DFT results

Within r2SCAN+rVV10, TlIn5S6 (P21/m) is found to have a distance between the nearest indium and sulfur atoms of 2.50 Å and a distance between the nearest thallium and sulfur atoms of 3.13 Å.
Tl₆PaCl₁₂ (R3̄) was studied in r2SCAN+rVV10, where its total spin magnetic moment with spin-orbit coupling equals 0.99 μB per formula unit.
Within PBEsol+SOC, LaYAgZn (F4̄3m) is found to have a minimum optical phonon frequency ω_min at the Γ point (imaginary modes negative) of 76.99 cm⁻¹.
Within r2SCAN+rVV10, K2MgNp2S6 (C2/m) is found to have a potassium electric field gradient (Vzz) of -1.83 ×10²¹ V/m², a potassium electric field gradient (EFG) asymmetry parameter of 0.09, a K quadrupolar coupling magnitude of 2.66 MHz, a frequency of the uppermost K NQR line of 1.33 MHz, a magnesium electric field gradient (Vzz) of -0.50 ×10²¹ V/m² and a magnesium electric field gradient (EFG) asymmetry parameter of 0.39.
A germanium interstitial in GeSi₂O₆ (C2/c) (in the growth that favours it most) was studied in r2SCAN with HSE06 band edges (remark: further charges may be stable), where its E_form at the VBM (q = +3) equals -3.78 eV, its E_form at the VBM (q = +2) equals -4.00 eV, its E_form at the VBM (q = +1) equals -0.83 eV and its E_form at the VBM (q = 0) equals 1.81 eV.
Within r2SCAN+U, K₅FeO₄ (Pbca) is found to have a VB1–VB2 splitting in the spin channel of the VBM of 0.00 eV.
Within r2SCAN with spin–orbit coupling, electron transport in Hg₂ZnO₃ (Cmc2₁) (remark: The undoped crystal's own electrons and holes change the coefficient by 10 μV/K or more up to 10¹⁹ per cm³ at 300 K, up to 10²⁰ at 600 K and up to 10²⁰ at 900 K, and the second set's often at heavier doping and lower temperature too. Those values hang on the gap, and on giving electrons and holes the same relaxation time. r2SCAN usually makes a gap too narrow. HSE06 gives these bands a gap of 0.08 eV) is found to have a largest ratio of power factor to scattering time at 300 K of 4.5 ×10¹⁰ W/(m K² s), a largest ratio of power factor to scattering time at 600 K of 8.1 ×10¹⁰ W/(m K² s) and a largest ratio of power factor to scattering time at 900 K of 12 ×10¹⁰ W/(m K² s).
Pb on Bi's site in orthorhombic Bi2Se3 (Pnma) (site 4c at 0.01 0.25 0.17, in the growth that favours it most) was studied in r2SCAN+rVV10 with HSE06 band edges, where its E_form at the VBM (q = +1) equals 0.28 eV, its E_form at the VBM (q = 0) equals 1.04 eV and its E_form at the VBM (q = -1) equals 1.10 eV.
Within r2SCAN, La₃Au₂In (P4/mmm) is found to have an indium electric field gradient (Vzz) of -8.46 ×10²¹ V/m², an indium electric field gradient (EFG) asymmetry parameter of 0.00, an In quadrupolar coupling magnitude of 158 MHz and a frequency of the uppermost In NQR line of 26.3 MHz.
ZrCu₄Ga (F4̄3m) was studied in r2SCAN, where its Re εr at 633 nm wavelength equals -18 and its imaginary relative permittivity (2nk) at 633 nm equals 35.
Within HSE06, a tin-on-niobium substitution in NbRh₃ (Pm3̄m) (11.1% Sn) is found to have a DOS within ~0.4 eV of EF of 0.406 states/eV per atom.
Within r2SCAN, La₈RuAl₂ (C2/m) is found to have a Re εr at 633 nm wavelength of -3.9 and an imaginary relative permittivity (2nk) at 633 nm of 25.
TlMn₂Se₄ (P2/m) was studied in r2SCAN, where its mean free path above which phonons carry half of the heat at 300 K (Boltzmann transport, r²SCAN) equals 3.8 nm and its four-phonon scattering fraction for heat-carrying modes at 300 K from the Boltzmann transport equation with r2SCAN equals 21.1 %.
A neutral vacancy on the lanthanum sublattice (14-fold site) in La₅Pd₂Ga (Fmmm) (32-atom cell, from the pure elements) was studied in PBEsol, where its defect formation enthalpy ΔHf equals 1.11 eV.
Within r2SCANh, Cu₁₆CdGa₁₅Se₁₆S₁₅I (P1) is found to have a calculated Eg of 1.54 eV.
SrAuVTe₃ (P2₁/m) was studied in r2SCAN+rVV10, where its density of states at the Fermi level equals 0.58 per eV per atom.